Computed values

La<sub>8</sub>InBi<sub>5</sub> (#82) by r2SCAN+rVV10 → states at the Fermi level per eV per atom of its element (La 5d) 1.07, states at the Fermi level per eV per atom of its element (La 4f) 0.10, states at the Fermi level per eV per atom of its element (In 5s) 0.009, states at the Fermi level per eV per atom of its element (In 5p) 0.30, states at the Fermi level per eV per atom of its element (Bi 6s) 0.009, states at the Fermi level per eV per atom of its element (Bi 6p) 0.13
Ti<sub>4</sub>In<sub>3</sub> (#176) by r2SCAN → states at the Fermi level per eV per atom of its element (Ti 3d) 0.64, states at the Fermi level per eV per atom of its element (In 5s) 0.010, states at the Fermi level per eV per atom of its element (In 5p) 0.13